r2SCAN+rVV10 predicts that tetragonal Ta2Se (space group P4/nmm, No. 129) has a mean Bader charge (Ta) of 0.49 e and a mean Bader charge (Se) of -0.98 e. r2SCAN+U gives monoclinic Ag3Fe(AsO4)2 (space group C2/m, No. 12) a mean Bader charge (Ag) of 0.70 e, a mean Bader charge (Fe) of 2.02 e, a mean Bader charge (As) of 2.80 e and a mean Bader charge (O) of -1.22 e. r2SCAN gives tetragonal Nb2CoPd (space group P4/mmm, No. 123) a mean Bader charge (Nb) of 0.82 e, a mean Bader charge (Co) of -0.76 e and a mean Bader charge (Pd) of -0.89 e. r2SCAN gives cubic YVFe4 (space group F-43m, No. 216) a mean Bader charge (Y) of 1.48 e, a mean Bader charge (V) of 0.64 e and a mean Bader charge (Fe) of -0.53 e. r2SCAN gives orthorhombic SrAu2Al4 (space group Pnma, No. 62) a mean Bader charge (Sr) of 1.38 e, a mean Bader charge (Au) of -3.24 e and a mean Bader charge (Al) of 1.27 e. r2SCAN gives orthorhombic CaLuNi2Al4 (space group Amm2, No. 38) a mean Bader charge (Ca) of 1.31 e, a mean Bader charge (Lu) of 1.53 e, a mean Bader charge (Ni) of -3.07 e and a mean Bader charge (Al) of 0.82 e. r2SCAN gives tetragonal MgMoPd6 (space group P4/mmm, No. 123) a mean Bader charge (Mg) of 1.60 e, a mean Bader charge (Mo) of 1.08 e and a mean Bader charge (Pd) of -0.45 e. r2SCAN gives BaMg6Zn2 (space group P4/mmm) a mean Bader charge (Ba) of 1.16 e, a mean Bader charge (Mg) of 0.42 e and a mean Bader charge (Zn) of -1.83 e.